Simulation summary

calcium niobium fluoride CaNbF₇ [#11]
functional: r2SCAN
per-axis rms displacement of Ca atoms from equilibrium at 0 K: 0.054 angstrom
per-axis rms displacement of Nb atoms from equilibrium at 0 K: 0.035 angstrom
per-axis rms displacement of F atoms from equilibrium at 0 K: 0.065 angstrom

chalcopyrite MgGeSb₂
functional: r2SCAN+rVV10
per-axis rms displacement of Mg atoms from equilibrium at 0 K: 0.064 angstrom
per-axis rms displacement of Ge atoms from equilibrium at 0 K: 0.045 angstrom
per-axis rms displacement of Sb atoms from equilibrium at 0 K: 0.043 angstrom